Computed values

- LaNiSiN in P4/nmm, tetragonal: r2SCAN energy above hull 0.0 meV/atom, cohesive energy 5.71 eV/atom, states at Fermi level 0.46 per eV per atom, unenhanced Sommerfeld coefficient 4.32 mJ/(mol K²), density 6.53 g/cm³
- Sr2InSn4 in P21/m: r2SCAN energy above hull 83 meV/atom, cohesive energy 3.17 eV/atom, states at Fermi level 0.39 per eV per atom, unenhanced Sommerfeld coefficient 6.44 mJ/(mol K²), density 5.87 g/cm³, formation energy with spin-orbit coupling -0.448 eV/atom
- RbZn₂F₆ in P3̄1m, trigonal: r2SCAN energy above hull 42 meV/atom, cohesive energy 3.41 eV/atom, states at Fermi level 0.44 per eV per atom, unenhanced Sommerfeld coefficient 9.36 mJ/(mol K²), density 3.73 g/cm³
- MnCu₄Zn in P4/mmm, tetragonal: r2SCAN energy above hull 38 meV/atom, cohesive energy 3.42 eV/atom, states at Fermi level 0.28 per eV per atom, unenhanced Sommerfeld coefficient 3.96 mJ/(mol K²), density 8.38 g/cm³
- Li4Pt in I4/m: r2SCAN energy above hull 12 meV/atom, cohesive energy 2.75 eV/atom, states at Fermi level 0.25 per eV per atom, unenhanced Sommerfeld coefficient 3.00 mJ/(mol K²), density 5.07 g/cm³, formation energy with spin-orbit coupling -0.328 eV/atom
- W₂Pd₉Cu in P4/mmm, tetragonal: r2SCAN energy above hull 94 meV/atom, cohesive energy 4.73 eV/atom, states at Fermi level 0.62 per eV per atom, unenhanced Sommerfeld coefficient 17.5 mJ/(mol K²), density 13.1 g/cm³, formation energy with spin-orbit coupling -0.006 eV/atom
- Ca2Pt3Sn in R-3m: r2SCAN energy above hull 39 meV/atom, cohesive energy 5.05 eV/atom, states at Fermi level 0.46 per eV per atom, unenhanced Sommerfeld coefficient 6.54 mJ/(mol K²), density 10.89 g/cm³, formation energy with spin-orbit coupling -0.944 eV/atom
- HfZr3Mn8 in R3m: r2SCAN energy above hull 35 meV/atom, cohesive energy 4.25 eV/atom, states at Fermi level 0.71 per eV per atom, unenhanced Sommerfeld coefficient 20.0 mJ/(mol K²), density 7.53 g/cm³, formation energy with spin-orbit coupling -0.143 eV/atom
- GeTaS₃ in Pnma, orthorhombic: r²SCAN+rVV10 energy above hull 96 meV/atom, cohesive energy 5.08 eV/atom, states at Fermi level 0.31 per eV per atom, unenhanced Sommerfeld coefficient 3.65 mJ/(mol K²), density 5.05 g/cm³, formation energy with spin-orbit coupling -0.750 eV/atom
- Y₃Pt₇Au₂ in R3̄m, rhombohedral: r2SCAN energy above hull 80 meV/atom, cohesive energy 5.84 eV/atom, states at Fermi level 0.54 per eV per atom, unenhanced Sommerfeld coefficient 15.1 mJ/(mol K²), density 14.96 g/cm³, formation energy with spin-orbit coupling -0.920 eV/atom
- Sc₅NiIn₄ in P4/mmm, tetragonal: r2SCAN energy above hull 28 meV/atom, cohesive energy 3.98 eV/atom, states at Fermi level 0.53 per eV per atom, unenhanced Sommerfeld coefficient 12.4 mJ/(mol K²), density 5.88 g/cm³
- La₁₂YSn₃ in P4/mmm, tetragonal: r2SCAN energy above hull 29 meV/atom, cohesive energy 4.21 eV/atom, states at Fermi level 1.19 per eV per atom, unenhanced Sommerfeld coefficient 45.0 mJ/(mol K²), density 6.58 g/cm³
- CaNi₂Ge in P6₃/mmc, hexagonal: r2SCAN energy above hull 1 meV/atom, cohesive energy 4.27 eV/atom, states at Fermi level 0.54 per eV per atom, unenhanced Sommerfeld coefficient 5.12 mJ/(mol K²), density 5.49 g/cm³
- Ti₂VSn in P4/mmm, tetragonal: r2SCAN energy above hull 81 meV/atom, cohesive energy 4.58 eV/atom, states at Fermi level 0.47 per eV per atom, unenhanced Sommerfeld coefficient 4.40 mJ/(mol K²), density 6.38 g/cm³, formation energy with spin-orbit coupling -0.251 eV/atom
- YSc₂Fe in P2₁/m, monoclinic: r2SCAN energy above hull 142 meV/atom, cohesive energy 4.13 eV/atom, states at Fermi level 0.77 per eV per atom, unenhanced Sommerfeld coefficient 7.24 mJ/(mol K²), density 4.21 g/cm³
- Y₄Co₇Si₆ in Im3̄m, cubic: r2SCAN energy above hull 136 meV/atom, cohesive energy 5.12 eV/atom, states at Fermi level 0.61 per eV per atom, unenhanced Sommerfeld coefficient 24.5 mJ/(mol K²), density 6.07 g/cm³
- Pt₅ZnBi in P4/mmm, tetragonal: r2SCAN energy above hull 53 meV/atom, cohesive energy 4.84 eV/atom, states at Fermi level 0.48 per eV per atom, unenhanced Sommerfeld coefficient 7.91 mJ/(mol K²), density 17.08 g/cm³, formation energy with spin-orbit coupling -0.182 eV/atom
- MnPS in P2₁/c, monoclinic: r2SCAN energy above hull 248 meV/atom, cohesive energy 3.69 eV/atom, states at Fermi level 0.13 per eV per atom, unenhanced Sommerfeld coefficient 0.96 mJ/(mol K²), density 4.37 g/cm³
- La₂Ni₄AuSb₃ in P4̄m2, tetragonal: r2SCAN energy above hull 8 meV/atom, cohesive energy 4.46 eV/atom, states at Fermi level 0.46 per eV per atom, unenhanced Sommerfeld coefficient 10.7 mJ/(mol K²), density 9.03 g/cm³, formation energy with spin-orbit coupling -0.704 eV/atom
- Y5GeBi4 in I4/m: r²SCAN+rVV10 energy above hull 51 meV/atom, cohesive energy 4.66 eV/atom, states at Fermi level 0.26 per eV per atom, unenhanced Sommerfeld coefficient 6.2 mJ/(mol K²), density 7.51 g/cm³, formation energy with spin-orbit coupling -1.063 eV/atom
- MgAu₃Zn₂ in P4/mmm, tetragonal: r2SCAN energy above hull 7 meV/atom, cohesive energy 2.84 eV/atom, states at Fermi level 0.23 per eV per atom, unenhanced Sommerfeld coefficient 3.24 mJ/(mol K²), density 12.73 g/cm³, formation energy with spin-orbit coupling -0.365 eV/atom
- Ti₂Fe₂₁B₆ in Fm3̄m, cubic: r2SCAN energy above hull 75 meV/atom, cohesive energy 5.19 eV/atom, states at Fermi level 0.63 per eV per atom, unenhanced Sommerfeld coefficient 42.9 mJ/(mol K²), density 7.20 g/cm³
- La₃Ni₃Ge in C2/m, monoclinic: r2SCAN energy above hull 99 meV/atom, cohesive energy 4.64 eV/atom, states at Fermi level 0.90 per eV per atom, unenhanced Sommerfeld coefficient 14.77 mJ/(mol K²), density 7.22 g/cm³
- Sc₃Ru₃Ga₂B in P6̄2m, hexagonal: r2SCAN energy above hull 0.0 meV/atom, cohesive energy 5.46 eV/atom, states at Fermi level 0.38 per eV per atom, unenhanced Sommerfeld coefficient 8.10 mJ/(mol K²), density 7.25 g/cm³
- ScGe₃Te₆ in P2₁/m, monoclinic: r²SCAN+rVV10 energy above hull 87 meV/atom, cohesive energy 3.46 eV/atom, states at Fermi level 0.16 per eV per atom, unenhanced Sommerfeld coefficient 3.7 mJ/(mol K²), density 5.85 g/cm³, formation energy with spin-orbit coupling -0.312 eV/atom
- PuV₄N₄ in I4/m, tetragonal: r2SCAN energy above hull 10 meV/atom, cohesive energy 5.87 eV/atom, states at Fermi level 0.55 per eV per atom, unenhanced Sommerfeld coefficient 11.61 mJ/(mol K²), density 8.67 g/cm³, formation energy with spin-orbit coupling -1.303 eV/atom
- Ca₂AgAtO₆ in R3, rhombohedral: r2SCAN energy above hull 56 meV/atom, states at Fermi level 0.06 per eV per atom, unenhanced Sommerfeld coefficient 1.4 mJ/(mol K²), density 5.71 g/cm³, formation energy with spin-orbit coupling -1.428 eV/atom
- AgPd₂AuO₄ in P2/m, monoclinic: r2SCAN energy above hull 12 meV/atom, cohesive energy 3.64 eV/atom, states at Fermi level 0.07 per eV per atom, unenhanced Sommerfeld coefficient 1.28 mJ/(mol K²), density 9.15 g/cm³, formation energy with spin-orbit coupling -0.406 eV/atom
- Sc₂Pt₂GaGe₃ in Cm, monoclinic: r2SCAN energy above hull 90 meV/atom, cohesive energy 5.03 eV/atom, states at Fermi level 0.22 per eV per atom, unenhanced Sommerfeld coefficient 4.24 mJ/(mol K²), density 9.16 g/cm³, formation energy with spin-orbit coupling -0.785 eV/atom
- Ba₂Pd₆SbP in R3̄m, rhombohedral: r2SCAN energy above hull 18 meV/atom, cohesive energy 4.23 eV/atom, states at Fermi level 0.51 per eV per atom, unenhanced Sommerfeld coefficient 12.0 mJ/(mol K²), density 7.98 g/cm³, formation energy with spin-orbit coupling -0.766 eV/atom
- Mn₂FeGeN in P4/mmm, tetragonal: r2SCAN energy above hull 90 meV/atom, cohesive energy 4.22 eV/atom, states at Fermi level 0.34 per eV per atom, unenhanced Sommerfeld coefficient 3.95 mJ/(mol K²), density 6.86 g/cm³
- Sc₃₉N₃₄ in P3̄m1, trigonal: r2SCAN energy above hull 17 meV/atom, cohesive energy 6.41 eV/atom, states at Fermi level 0.16 per eV per atom, unenhanced Sommerfeld coefficient 27.0 mJ/(mol K²), density 4.12 g/cm³